Calculated properties

amorphous Co76Zr18P6 by r²SCAN (remark: a learned potential made the glass) → density ρ 8.152 g/cc, ΔE_form -0.116 eV/atom
Sc6PtP2Se3 (C2/m, no. 12) by r²SCAN → width of the energy range where the principal components of Re ε differ in sign 0.00 eV, mean imaginary part of the interband dielectric function from 800 to 2500 nm 20
Rb4AuI3 (Cmmm) by GGA-PBEsol (remark: doubtful) → harmonic average of the effective mass of holes over crystal directions 4.263 m_e
TiO2 (101) [P4_2/mnm] covered by monoclinic La2Si2O7 (001) by r2SCAN+rVV10 → interface separation energy 1.65 J m⁻², shortest nearest-neighbor distance across the interface 1.95 Å, interfacial dipole -1.03 eV
Hf2W3VC6 (P3m1, no. 156) by LDA (VWN) → electronic density of states near the Fermi level (within about 0.4 eV) 0.409 states/eV per atom
LaCmO2Br2 (P4mm, no. 99) by r2SCAN+rVV10 → unsigned quadrupole coupling constant (QCC) of O 0.666 MHz, highest NQR transition frequency for O 0.181 MHz
Ba2FePtO6 (Fm-3m), +1.6% biaxial strain in the (110) plane, other dimensions held by HSE06 → calculated energy band gap 0.00 eV
Sr2BiCuO6 (C2/m) by r²SCAN → single-crystal elastic constant C44 72.4 GPa, single-crystal elastic constant C55 6.3 GPa, single-crystal elastic constant C66 23.8 GPa, single-crystal elastic constant C15 -13.7 GPa, single-crystal elastic constant C25 -1.6 GPa, single-crystal elastic constant C35 10.2 GPa
Cu3NbSe2Te2 (Cmm2, no. 35) by r²SCAN → cell volume per atom 24.6 Å³/atom
Li3Cu2FeO6 (C2/m, no. 12) by r2SCAN+U shifted to the HSE06 gap → principal refractive index at 589 nm (axis inclined 37° to c) 2.60, refractive index for 589 nm light polarised parallel to the b-axis 2.85, index of refraction at 51° to the a-axis for a wavelength of 589 nm 2.86
chromium(II) orthophosphate (P2_1/c, no. 14) by r2SCAN+U → total magnetic moment per atom 0.00 μ_B/atom
langasite Ba3Fe3NbSi2O14, T/K = 300 by r2SCAN+U → grain-interior phonon thermal conductivity parallel to a at 100 nm grain size 1.4 W/m-K, κ_L along b in a single 100 nm grain 1.4 W/m-K, c-axis κ_ph within one 100 nm crystallite 2.2 W/m-K